With r²SCAN, we obtain for Pd4NiCa2As3 (P-4m2) a net magnetization of 0.00 μ_B/atom. With r²SCAN, we obtain for FeGeOS (P2_12_12_1) a principal EFG component Vzz at the O site of -9.18 ×10²¹ V/m², an EFG asymmetry (O) of 0.80, a magnitude of CQ(O) of 5.68 MHz, a highest NQR transition frequency for O of 1.55 MHz, a principal EFG component Vzz at the S site of 7.01 ×10²¹ V/m² and an EFG asymmetry (S) of 0.34. With r²SCAN+rVV10, we obtain for the (102) face of InSbSe3 (Pnma) (Se termination above InSbSe) an outward relaxation of surface Se atoms relative to the slab center of -0.10 Å. Calculations on 2H delafossite AlCuO2 with r²SCAN yield a thermal pressure slope ∂Pth/∂T along a at 300 K of 3.5 MPa/K, a ∂Pb/∂T at constant strain at 300 K of 3.5 MPa/K and a thermal pressure coefficient along the c axis at 300 K of 2.7 MPa/K. Calculations on Cu2ZnO3 (Cmmm) with HSE (remark: doubtful: it includes the strain energy of another functional's geometry) yield a formation enthalpy of -0.51 eV atom⁻¹. Calculations on Sn4SrSe3S2 (Immm) with PET-OMAD-S (machine-learned potential) yield a volume of 26.1 A^3/atom. With r²SCAN+U, we obtain for Co4CaBaO7 (Pna2_1) a volume of 13.6 A^3/atom. With r²SCAN, we obtain for ZnAg2Ca2 (P4/mbm) a PDOS(EF) of calcium 3d orbitals per eV per atom of Ca of 0.50, a PDOS(EF) of silver 4d orbitals per eV per atom of Ag of 0.029 and a PDOS(EF) of zinc 3d orbitals per eV per atom of Zn of 0.004. Calculations on moskvinite YNa2KSi6O15 (at 600 K) with r²SCAN yield a median velocity of the phonons responsible for heat conduction of 2.8 km/s. With r²SCAN, we obtain for O and P on each other's sites in chopinite Mg3P2O8 (charge: 0) (remark: ends as another defect, in which an exchanged atom lies far from the site that it was given) a formation energy of a close antisite pair of 13.94 eV. Calculations on Pt6Pd5Nb (Immm) with r²SCAN yield an unscreened Drude plasma energy of 4.07 eV, a minimum unscreened ħω_p over polarizations of 3.96 eV, a plasmonic figure of merit −ε′/ε″ at 633 nm of 0.46, an absorptance averaged over the solar spectrum in the opaque limit of 28 %, a daylight transmittance of a 10 nm film of 14 % and a width of the hyperbolic frequency range of 0.00 eV. With HSE, we obtain for S_Si substitutional impurity at the Er3Si5(0001)∥Si(111) interface (1.3×10¹⁴ per cm²) (remark: a coarse k-mesh; a lone dopant may differ; an idealized interface; the same calculation in r2SCAN failed its lab check) a change in the conduction-band Schottky barrier with dopant segregation (doped − undoped) of 0.00 eV. Calculations on AlLa6Sb2 (P-62m) with r²SCAN+rVV10 yield a mean Bader basin volume V_Bader of La of 29.8 Å^3, a mean Bader basin volume V_Bader of Al of 35.4 Å^3 and a mean Bader basin volume V_Bader of Sb of 43.1 Å^3. With r²SCAN, we obtain for D019 SnMg3 an average self-force constant of Mg of 50 N/m and an average self-force constant of Sn of 55 N/m. Calculations on the (010) face of Ti5HfC5 (C2/m) (Ti5HfC5 termination above Ti5HfC5) with r²SCAN yield an isotropic surface stress f (tensile positive) of 3.0 N/m. With r²SCAN+rVV10, we obtain for the 121Sb Mössbauer spectrum of Y8SbTe4Se3 (R-3m) a Sb Mössbauer isomer shift with respect to InSb of 1.76 mm/s, a Mössbauer quadrupole coupling of antimony of 0.26 mm/s, a principal EFG component Vzz at the Sb site of -0.60 ×10²¹ V/m² and an EFG asymmetry (Sb) of 0.00.